Calculated properties

r2SCAN+rVV10 gives rhombohedral Zr3Hf2P2Te4 [#166] (remark: metallic, and in good metals electrons carry most of the heat) a bulk/shear modulus ratio of 1.70, a longitudinal wave velocity of 3.77 km s⁻¹, a transverse elastic wave velocity v_t of 2.17 km s⁻¹, an average sound speed v_avg of 2.41 km s⁻¹, a characteristic Debye temperature Θ of 251 K and a minimal lattice thermal conductivity (k_min) of 0.55 W/mK. r2SCAN+rVV10 gives triclinic Ga3OCl5 (010) [#2] a γ_surf of 0.1 J m⁻². r2SCAN+rVV10 shifted to the HSE06 gap predicts that orthorhombic AuCeRbTe3 [#63] has a calculated absorption edge offset above E_g of 0.51 eV, a photon energy hν at the 10 per micron onset of direct absorption of 1.73 eV, a direct-transition absorption coefficient α(589 nm) of 27 per μm and an ideal solar cell efficiency η (thickness L = 0.5 μm, direct absorption) of 18.9 %. DFT-r2SCAN gives Sc6GaBi2 [P-62m] an imaginary part of the dielectric constant due to interband transitions at 0.5 eV of 22, an imaginary part of the dielectric constant due to interband transitions at 0.75 eV of 25, an imaginary part of the dielectric constant due to interband transitions at 1 eV of 20, an imaginary part of the dielectric constant due to interband transitions at 1.25 eV of 14, an imaginary part of the dielectric constant due to interband transitions at 1.5 eV of 16 and an imaginary part of the dielectric constant due to interband transitions at 2 eV of 18. PET-OMat-S (machine-learned potential) predicts that tetragonal Ni2LiAs2 [#139] has a bulk modulus of 79 GPa. DFT-HSE06 gives β-Tl2TeO3 a calculated bandgap energy of 3.1 eV. r2SCAN+rVV10 predicts that Hg3S2ICl [C2/m] has a ΔE_hull of 17 meV/atom, a cohesive energy of 2.00 eV per atom, a density of 6.98 g/cm³ and a ΔH_f (incl. SOC) of -0.410 eV per atom. As measured, Hg3S2ICl (C2/m) has a density of 7.13 g/cm³ (monoclinic, calculated from X-ray cell). HSE06+D3 predicts that rhombohedral ScI3 [#148] (-1.5% biaxial strain in the (0001) plane) has a frequency of the lowest Γ-point optical mode (negative values denote imaginary frequencies) of 41.55 cm^-1. DD-PBE0 predicts that tetragonal Al2B3N5 [#119] (at 2 GPa) has a calculated smallest valence-to-conduction band gap at the same k-point of 5.153 eV. DFT-r2SCAN gives orthorhombic GaMoSc [#74] a zz component of the Sc electric-field-gradient tensor in its principal axis system of -1.39 ×10²¹ V/m², a η of the EFG at Sc of 0.08, an absolute value of the nuclear quadrupole coupling constant of scandium of 7.38 MHz, a highest Sc NQR frequency of 1.58 MHz, a zz component of the Mo electric-field-gradient tensor in its principal axis system of 7.03 ×10²¹ V/m² and a η of the EFG at Mo of 0.20. MACE-MPA-0 (machine-learned potential) predicts that Pb2Hg3SSe4 [R3m] has a bulk modulus of 35 GPa. DFT-r2SCAN gives orthorhombic ZnAuMg [#62] a net transport spin polarization along the majority-spin direction of 0.00 %, a minimum plasma frequency over all directions of 6.60 eV, a highest Drude plasma frequency along any direction of 7.29 eV, a ρ × λ of 10.7 10⁻¹⁶ Ω m², a ρλ figure of merit along the optimum axis of 10.0 10⁻¹⁶ Ω m² and a ρλ figure of merit along the least favorable axis of 12.0 10⁻¹⁶ Ω m². DFT-r2SCAN gives orthorhombic W2Ta2B (061) [#63] a γ_surf of 3.6 J m⁻². DFT-r2SCAN predicts that monoclinic NbLuO4 [#13] has an absolute value of the nuclear quadrupole coupling constant of niobium of 99.5 MHz and a highest Nb NQR frequency of 16.6 MHz. r2SCAN+SOC predicts that holes in monoclinic Au2Tl2P2Se6 [#12] (remark: The undoped crystal's own electrons and holes change the coefficient by 10 μV/K or more up to 10¹⁸ per cm³ at 900 K, and the second set's often at heavier doping and lower temperature too. Those values hang on the gap, and on giving electrons and holes the same relaxation time. r2SCAN usually makes a gap too narrow. HSE06 gives these bands a gap of 1.55 eV) has an absolute Seebeck coefficient S(T = 900 K) at doping level N = 1e+18 cm⁻³ of 612 uV/K, an absolute Seebeck coefficient S(T = 900 K) at doping level N = 1e+19 cm⁻³ of 497 uV/K, an absolute Seebeck coefficient S(T = 900 K) at doping level N = 1e+20 cm⁻³ of 301 uV/K and an absolute Seebeck coefficient S(T = 900 K) at doping level N = 1e+21 cm⁻³ of 113 uV/K. DFT-r2SCAN predicts that tetragonal Ga6CuAc [#123] has a G of 46 GPa and a Young's modulus of 116 GPa. PET-MAD-S 1.6 (machine-learned potential) gives rhombohedral GeSn5C2 [#160] (remark: without LO-TO splitting) a highest optical phonon frequency at Γ of 649 cm^-1. DFT-r2SCAN gives hexagonal Ir6CrV [#187] an orbital-resolved DOS at E_F for V 3d (eV⁻¹ per V atom) of 0.46, an orbital-resolved DOS at E_F for Cr 3d (eV⁻¹ per Cr atom) of 0.90 and an orbital-resolved DOS at E_F for Ir 5d (eV⁻¹ per Ir atom) of 0.48. DFT-r2SCAN predicts that orthorhombic ZnAuRuSc [#47] has a λ_dip (reflectance) of 440 nm and a dip reflectivity R_dip of 51 %. DFT-r2SCAN predicts that Li4PbPdO6 [C2] has a shortest Li–O bond length of 2.00 angstrom, a shortest Pd–O bond length of 2.01 angstrom and a shortest Pb–O bond length of 2.17 angstrom. DFT-r2SCAN predicts that tetragonal InTb2Ge2 [#127] (remark: 4f moments left out) has a magnetization M of 0.0 μB per atom. r2SCAN+rVV10 predicts that monoclinic Tl4SiS4 [#9] has an elastic tensor component C44 of 12.5 GPa, an elastic tensor component C55 of 9.1 GPa, an elastic tensor component C66 of 7.3 GPa, an elastic tensor component C15 of -0.1 GPa, an elastic tensor component C25 of 4.2 GPa and an elastic tensor component C35 of 2.6 GPa. r2SCAN shifted to the HSE06 gap gives monoclinic InZn2TeO6 [#15] a calculated absorption edge offset above E_g of 0.29 eV, a photon energy hν at the 10 per micron onset of direct absorption of 1.19 eV, a direct-transition absorption coefficient α(589 nm) of 0.39 per μm and an ideal solar cell efficiency η (thickness L = 0.5 μm, direct absorption) of 14.9 %. DFT-r2SCAN gives tetragonal InPd12Mg3 [#123] a R(450 nm) of 62 %, a R(550 nm) of 58 %, a R(633 nm) of 59 % and a R(650 nm) of 59 %.